Calculated properties

LDA gives LiCdPdSn (space group F4̄3m) a unit cell volume (Z = 4) of 263.2 Å³.
r2SCAN predicts that Y2O3 (space group Pbcn) has a unit cell volume of 281.9 Å³ and a number of atoms in the cell of 20.
CHGNet 0.3.0 (machine-learned potential) gives C40 VSi₂ a unit cell volume (Z = 3) of 114.4 Å³ and a volume per atom of 12.72 Å³.
PBEsol gives MgBeSn2P2As2 (space group P1) a unit cell volume of 185.9 Å³, a number of atoms in the cell of 8 and a volume per atom of 23.23 Å³.